Pb2STe (P-1, no. 2) by r²SCAN → unit cell volume 244.1 Å³, number of formula units Z 2, volume per atom 30.52 Å³
ZnSnAs2 (P3m1, no. 156) by DFT-LDA → cell volume V (Z = 1) 97.13 Å³, volume per atom 24.28 Å³
GdAlSi (I41md) by r²SCAN → volume of the unit cell (Z = 4) 247.3 Å³
Li2NiF4 (P2, no. 3) by r²SCAN → unit cell volume 345.4 Å³, number of formula units Z 5
HfMoSi4 (P4/mmm) by r²SCAN → volume of the conventional unit cell 87.48 Å³, number of atoms in the cell 6
YLu3Cu4C4 (Cmmm) by SevenNet-l3i5 (machine-learned potential) → unit cell volume (Z = 4) 743.6 Å³
C10H14N2O3 (P-1, no. 2) by r²SCAN+rVV10 → volume of the unit cell (58 atoms) 486.0 Å³
Na6SbBi (P-6m2) by GGA-PBE → unit cell volume (Z = 1) 245.9 Å³
MgPt4Ag (F-43m) by PET-OMat-S (machine-learned potential) → unit cell volume (Z = 4) 420.8 Å³
BaIrB (P4/nmm, no. 129) by r²SCAN+rVV10 → unit-cell volume 149.9 Å³, number of atoms in the cell 6
Ag2GaTe2I (I-4m2, no. 119) by HSE → conventional cell volume 390.1 Å³, number of atoms in the cell 12
Ga(OH)3 (R3c, no. 161) by r²SCAN+rVV10 → unit cell volume (hexagonal axes) 307.0 Å³, number of formula units Z 6, volume per atom 7.310 Å³
BaAl2TiO6 (P4/mmm, no. 123) by GGA-PBEsol → volume of the unit cell (10 atoms) 103.2 Å³
EuFe4Pt4Al4 (I4/mmm) by PBE+U → volume of the unit cell (Z = 2) 410.8 Å³, volume per atom 15.80 Å³
HfNbN2 (P-6m2, no. 187) by GGA-PBE → volume of the conventional unit cell (4 atoms) 45.91 Å³
Ni2Sb2Se5 (P21/m, no. 11) by r²SCAN+rVV10 → unit-cell volume (18 atoms) 386.6 Å³, volume per atom 21.48 Å³
Pt (I4/mmm, no. 139) by vdW-DF3-opt1 → volume of the conventional unit cell 30.73 Å³, number of atoms in the cell 2
InHfZr3AlN2 (P3m1, no. 156) by SevenNet-0 (machine-learned potential) → conventional cell volume 136.2 Å³, number of formula units Z 1
LiCd (P4/mmm, no. 123) by DFT-LDA → cell volume V 32.56 Å³, number of formula units Z 1
MgIn2 (I4/mmm, no. 139) by r²SCAN → volume of the unit cell (6 atoms) 143.4 Å³, volume per atom 23.90 Å³
Tl2GaAlO4 (R3, no. 146) by HSE → volume of the unit cell (hexagonal axes) 369.6 Å³, number of formula units Z 3
NaTbO2 (I41/amd, no. 141) by MACE-MPA-0 (machine-learned potential) → unit cell volume 227.8 Å³, number of formula units Z 4
L12 TaCo3 (Pm-3m, no. 221) by LAK → unit cell volume 48.88 Å³, number of formula units Z 1
Ba2PdCu3Ga4 (P-4m2, no. 115) by r²SCAN+SOC → cell volume 211.4 Å³, number of formula units Z 1